According to PET-OMat-S (machine-learned potential), As (Pm-3m) has a volume of the unit cell of 20.38 Å³ and a number of atoms in the cell of 1.

According to GFN1-xTB (tight binding), BP (No. 166) has a volume of the unit cell (hexagonal axes) of 145.3 Å³, a number of atoms in the cell of 12 and a volume per atom of 12.11 Å³.

At the r2SCAN+SOC level, rocksaline WMgN2 shows a volume of the unit cell (Z = 2) of 77.41 Å³.

At the GGA-PBEsol level, Zr5TiO2 (P2221) shows a volume of the unit cell of 267.5 Å³ and a number of formula units Z of 2.

According to r²SCAN, SrMgSi (Pnma) has a volume of the unit cell of 304.6 Å³ and a number of atoms in the cell of 12.

According to HSE12s, Pt4Rh6LiAu (I4/mmm) has a volume of the unit cell (24 atoms) of 339.7 Å³ and a volume per atom of 14.15 Å³.

According to GGA-PBEsol, Sn6AgBa (No. 123) has a volume of the unit cell of 235.1 Å³ and a number of atoms in the cell of 8.

According to LDA, RbVFeO6 (Imma) has a volume of the unit cell (Z = 4) of 445.1 Å³.

According to r²SCAN, AlLaCaSiO6 (No. 216) has a volume of the unit cell of 402.8 Å³ and a number of atoms in the cell of 40.

According to GGA-PBEsol, cubic TiCaO3 has a volume of the unit cell (Z = 1) of 57.05 Å³.

According to PBEsol+D3(BJ), Al5P2As3 (No. 119) has a volume of the unit cell of 431.7 Å³ and a number of formula units Z of 2.

According to GGA-PBEsol, Bi3In4SbO8 (No. 166) has a volume of the unit cell (hexagonal axes, 48 atoms) of 789.8 Å³.